DFT results

When a substitutionally disordered alloy of InScN (In fraction 0.75) (P6₃mc, no. 186) is calculated with DFT-r2SCAN, the heat of mixing is 48.9 meV atom⁻¹, the interaction parameter Ω is 0.521 eV per shared site, the ρ is 6.05 g/cm³ and the V/V_Vegard − 1 is 1.2 %.

We ran r²SCAN with HSE06 band edges on F on O's site in Mg2Al4Si5O18 (Cccm) (site 8l at 0.25 0.54 0) and found that its (-1/+1) CTL above the VBM is 5.11 eV and its (-1/+1) CTL below the CBM is 1.61 eV.

We ran DFT-r2SCAN on Ra2AmIrO6 (Fm-3m) and found that its Am-projected spin moment magnitude from a calculation with spin-orbit coupling is 4.73 μ_B, its Ir-projected spin moment magnitude from a calculation with spin-orbit coupling is 0.55 μ_B and its total spin moment M_spin with spin–orbit coupling (SOC) is 3.96 μB per formula unit.

When SrFePuN₃ (P2₁/m, no. 11) is calculated with DFT-HSE06, the calculated Eg (direct) is 2.05 eV.

We ran r²SCAN+SOC on CaCu₂P₂ (I4/mmm, no. 139) (remark: The undoped crystal's own electrons and holes change the coefficient by 10 μV/K or more up to 10²¹ per cm³ at 300 K, up to 10²¹ at 600 K and up to 10²¹ at 900 K, and the second set's often at heavier doping and lower temperature too. Those values, of which some even have their sign reversed, hang on the overlap, and on giving electrons and holes the same relaxation time. r2SCAN can close a real gap) and found that its intrinsic conductivity normalised by the relaxation time τ at 300 K is 170 ×10¹⁸ per Ω m s, its intrinsic conductivity normalised by the relaxation time τ at 600 K is 170 ×10¹⁸ per Ω m s and its intrinsic conductivity normalised by the relaxation time τ at 900 K is 180 ×10¹⁸ per Ω m s.

When copper indium telluride (I4̄2d, no. 122) is calculated with HSE06+SOC, the Seebeck coefficient along a at zero doping and T = 600 K is -434 μV/K, the Seebeck coefficient along a at zero doping and T = 900 K is -278 μV/K, the Sc (undoped, 600 K) is -391 μV/K and the Sc (undoped, 900 K) is -219 μV/K.

When the ErIrSi (001) surface (Pnma, no. 62) (Er-terminated, with Si beneath) is calculated with DFT-r2SCAN, the direction-averaged surface stress (tensile positive) is 2.3 N/m.

We ran r²SCAN+rVV10 on Cs₂ScGaS₄ (Fddd, no. 70) and found that its effective mass of electrons along the crystallographic a axis is 0.39 m_e, its b-axis electron effective mass is 0.75 m_e and its c-axis electron effective mass is 1.0 m_e.

We ran evGW@r²SCAN on tetragonal CaTiO3 (I4/mcm) and found that its calculated smallest direct gap is 4.995 eV. In the lab, CaTiO3 (orthorhombic perovskite, Pnma) shows a smallest direct gap of 3.5 eV (Gamma-Gamma, approximate).

We ran DFT-r2SCAN on ScCo₅ (F4̄3m, no. 216) and found that its elastic constant C11 is 211 GPa, its elastic constant C12 is 144 GPa and its elastic constant C44 is 95.4 GPa.

We ran DFT-r2SCAN on Co8Cu (I4/mmm) and found that its calculated bandgap is 0.00 eV.

We ran DFT-r2SCAN on BaIr₂SnSb (P2₁/m, no. 11) and found that its Im ε_inter at ħω = 0.5 eV is 67, its Im ε_inter at ħω = 0.75 eV is 48, its Im ε_inter at ħω = 1 eV is 31, its Im ε_inter at ħω = 1.25 eV is 26, its Im ε_inter at ħω = 1.5 eV is 20 and its Im ε_inter at ħω = 2 eV is 16.

We ran DFT-r2SCAN on Ca4MgSi2N6 (Fddd) and found that its Fröhlich coupling constant α for electrons is 1.93, its Eb (electron polaron) is 98 meV, its polaron mass for electrons is 0.60 m_e, its valence-band Fröhlich constant is 4.08, its hole polaron binding energy is 217 meV and its average longitudinal optical (LO) phonon energy is 49 meV.

We ran r²SCAN+rVV10 on Na₃Mn₂Se₄ (C2/c, no. 15) and found that its me* at 14° from the ab-plane normal is 2.6 m_e, its b-axis electron effective mass is 4.9 m_e and its conduction-band effective mass at 14° from the a axis is 11 m_e.

We ran DFT-r2SCAN on GdRu2SiP (I4mm) and found that its ⟨V_Bader⟩(Gd) is 16.3 Å^3, its ⟨V_Bader⟩(Ru) is 17.6 Å^3, its ⟨V_Bader⟩(Si) is 13.0 Å^3 and its ⟨V_Bader⟩(P) is 16.4 Å^3.

When the MgFeF₄ (100) surface (Cmmm, no. 65) (F-terminated, with MgFeF₂ beneath) is calculated with r²SCAN+U, the Fe magnetic moment (topmost sites, within atomic spheres) is 3.42 μ_B.

We ran a search for hops corrected in HSE06 (with a learned potential, which alone relaxed some or all structures) on Mg₉In₂O₁₂ (C2/m, no. 12) (ion: Cu, by: interstitial, directions: 1) and found that its copper interstitial migration energy along the most favorable pathway (HSE06) is 3.02 eV.

When BaLaPd₂Sn₄ (Amm2, no. 38) is calculated with DFT-r2SCAN, the barium 5d density of states at the Fermi energy per eV per barium atom is 0.35, the lanthanum 5d density of states at the Fermi energy per eV per lanthanum atom is 0.63, the lanthanum 4f density of states at the Fermi energy per eV per lanthanum atom is 0.090, the palladium 4d density of states at the Fermi energy per eV per palladium atom is 0.23, the tin 5s density of states at the Fermi energy per eV per tin atom is 0.052 and the tin 5p density of states at the Fermi energy per eV per tin atom is 0.33.

We ran DFT-r2SCAN on ordered CdSe₀.₈S₀.₂ (R3m, no. 160) and found that its bulk modulus is 53 GPa.

We ran r²SCAN+rVV10 on Ca₃LaBi₃ (P2₁3, no. 198) and found that its La 5d electron count per atom (filled states) is 2.1, its La 4f electron count per atom (filled states) is 0.2, its occupied La 4f band center relative to the valence band maximum is -1.15 eV, its Bi 6s electron count per atom (filled states) is 1.7, its occupied Bi 6s band center relative to the valence band maximum is -10.32 eV and its Bi 6p electron count per atom (filled states) is 4.5.

When CuIrSnSe₄ (Imma, no. 74) is calculated with DFT-r2SCAN, the volume is 21.9 Å³ per atom.

We ran DFT-r2SCAN on La5PdSn2 (Pbam) and found that its density of states at the Fermi level with spin-orbit coupling is 0.76 per eV per atom.

We ran r²SCAN+rVV10 on As2SeS2 (P21/c) (at 300 K) and found that its wavenumber below which vibrational modes carry 50% of the heat current is 31 1/cm and its wavenumber below which vibrational modes carry 90% of the heat current is 104 1/cm.

We ran DFT-HSE06 on Rh₇Cd (Fm3̄m, no. 225) (with the lattice vectors of Rh₇In) (remark: doubtful: the k-mesh, or the interpolation on it, may be too coarse) and found that its near-Fermi-level density of states (DOS, window half-width ≈ 0.2 eV) is 0.695 states/eV per atom.

We ran DFT-r2SCAN on RuSn₂ (I4/mcm, no. 140) and found that its calculated bandgap is 0.00 eV.

We ran r²SCAN+rVV10 on C10H13NOS (P-1) and found that its heat of formation is -0.15 eV/atom.

When HfZrMoN₃ (P6̄m2, no. 187) is calculated with rev-vdW-DF2, the near-Fermi-level density of states (DOS, window half-width ≈ 0.4 eV) is 0.542 states/eV per atom.

When AlVO4 (P-1) is calculated with DFT-r2SCAN, the rms vibrational amplitude of aluminum along a single axis at T = 0 K is 0.044 Å, the rms vibrational amplitude of vanadium along a single axis at T = 0 K is 0.036 Å and the rms vibrational amplitude of oxygen along a single axis at T = 0 K is 0.057 Å.

When Y2Ni3GaGe4 (P-4m2) is calculated with DFT-r2SCAN (remark: metallic, and in good metals electrons carry most of the heat), the vl is 4.88 km s⁻¹, the sound velocity vT (shear mode) is 2.34 km s⁻¹, the vm is 2.63 km s⁻¹, the characteristic Debye temperature Θ is 309 K and the minimum lattice thermal conductivity is 0.83 W m⁻¹ K⁻¹.

When the CeCoAl (001) surface (C2/m, no. 12) (Ce-terminated, with CoAl beneath) is calculated with DFT-r2SCAN, the outward displacement of the outermost Ce atoms relative to the slab centre is -0.10 Å.

When the point defect Y_Ga in yttrium gallium garnet (Ia3̄d, no. 230) (at (0, 0, 0) on Wyckoff site 16a, growth optimized to form this defect) is calculated with r²SCAN with HSE06 band edges, the defect formation energy at mid-gap is 0.59 eV.

When spiroffite-type Co₂Te₃O₈ (T/K = 600) is calculated with r²SCAN+U, the cubic anharmonic force as a percentage of the harmonic force at classical thermal displacements is 21, the Γ_4ph as a percentage of Γ_total for heat-carrying phonons is 17 and the percentage contribution of tunneling to thermal conductivity is 36.